r2SCAN meta-GGA predicts that Bi₂Pd₂O₇ [Fd3̄m] has a Pugh's ductility index (B/G) of 2.38, a longitudinal elastic wave velocity (v_l) of 5.73 km/s, a shear wave velocity of 2.98 km/s, a mean sound velocity v_m of 3.33 km/s, a Debye temp. of 425 K and a κ_ph,min of 1.2 W m⁻¹ K⁻¹.
r2SCAN meta-GGA predicts that MoPd4Pt4 [I4/mmm] (remark: metallic, and in good metals electrons carry most of the heat) has a Pugh's ductility index (B/G) of 2.97, a longitudinal elastic wave velocity (v_l) of 4.69 km/s, a shear wave velocity of 2.26 km/s, a mean sound velocity v_m of 2.54 km/s, a Debye temp. of 307 K and a κ_ph,min of 0.84 W m⁻¹ K⁻¹.
r2SCAN meta-GGA gives TaCrPd₆ [P4/mmm] (remark: metallic, and in good metals electrons carry most of the heat) a Pugh's ductility index (B/G) of 2.13, a longitudinal elastic wave velocity (v_l) of 5.03 km/s, a shear wave velocity of 2.70 km/s, a mean sound velocity v_m of 3.02 km/s, a Debye temp. of 364 K and a κ_ph,min of 0.95 W m⁻¹ K⁻¹.
r2SCAN+rVV10 predicts that C₂H₆O [Pc] has a Pugh's ductility index (B/G) of 2.03, a longitudinal elastic wave velocity (v_l) of 4.00 km/s, a shear wave velocity of 2.18 km/s, a mean sound velocity v_m of 2.43 km/s, a Debye temp. of 368 K and a κ_ph,min of 1.2 W m⁻¹ K⁻¹.
r2SCAN meta-GGA gives SrCo₂Al₅ [Immm] (remark: metallic, and in good metals electrons carry most of the heat) a Pugh's ductility index (B/G) of 1.25, a longitudinal elastic wave velocity (v_l) of 5.69 km/s, a shear wave velocity of 3.54 km/s, a mean sound velocity v_m of 3.90 km/s, a Debye temp. of 448 K and a κ_ph,min of 1.1 W m⁻¹ K⁻¹.
r2SCAN meta-GGA gives K-dawsonite (KAl(CO₃)(OH)₂) a Pugh's ductility index (B/G) of 3.16, a longitudinal elastic wave velocity (v_l) of 5.23 km/s, a shear wave velocity of 2.47 km/s, a mean sound velocity v_m of 2.78 km/s, a Debye temp. of 377 K and a κ_ph,min of 1.2 W m⁻¹ K⁻¹.
r2SCAN meta-GGA gives V6IrPt [Pm-3] (remark: metallic, and in good metals electrons carry most of the heat) a Pugh's ductility index (B/G) of 2.04, a longitudinal elastic wave velocity (v_l) of 6.19 km/s, a shear wave velocity of 3.37 km/s, a mean sound velocity v_m of 3.76 km/s, a Debye temp. of 470 K and a κ_ph,min of 1.3 W m⁻¹ K⁻¹.
r2SCAN meta-GGA predicts that Ca₄SeS₃ [P4/mmm] has a Pugh's ductility index (B/G) of 1.42, a longitudinal elastic wave velocity (v_l) of 6.24 km/s, a shear wave velocity of 3.76 km/s, a mean sound velocity v_m of 4.15 km/s, a Debye temp. of 430 K and a κ_ph,min of 0.92 W m⁻¹ K⁻¹.
r2SCAN meta-GGA gives Cu2BS3 [Cc] (remark: metallic, and in good metals electrons carry most of the heat) a Pugh's ductility index (B/G) of 2.45, a longitudinal elastic wave velocity (v_l) of 6.17 km/s, a shear wave velocity of 3.17 km/s, a mean sound velocity v_m of 3.55 km/s, a Debye temp. of 427 K and a κ_ph,min of 1.1 W m⁻¹ K⁻¹.
r2SCAN meta-GGA gives YCuAsO [P4/nmm] (remark: metallic, and in good metals electrons carry most of the heat) a Pugh's ductility index (B/G) of 2.60, a longitudinal elastic wave velocity (v_l) of 4.63 km/s, a shear wave velocity of 2.34 km/s, a mean sound velocity v_m of 2.62 km/s, a Debye temp. of 308 K and a κ_ph,min of 0.81 W m⁻¹ K⁻¹.
r2SCAN meta-GGA predicts that MoNi₁₂Zn₃ [P4/mmm] (remark: metallic, and in good metals electrons carry most of the heat) has a Pugh's ductility index (B/G) of 2.26, a longitudinal elastic wave velocity (v_l) of 5.95 km/s, a shear wave velocity of 3.14 km/s, a mean sound velocity v_m of 3.51 km/s, a Debye temp. of 468 K and a κ_ph,min of 1.4 W m⁻¹ K⁻¹.
r2SCAN meta-GGA predicts that SrRhIrB₂ [I4̄m2] (remark: metallic, and in good metals electrons carry most of the heat) has a Pugh's ductility index (B/G) of 1.49, a longitudinal elastic wave velocity (v_l) of 4.91 km/s, a shear wave velocity of 2.92 km/s, a mean sound velocity v_m of 3.23 km/s, a Debye temp. of 381 K and a κ_ph,min of 0.94 W m⁻¹ K⁻¹.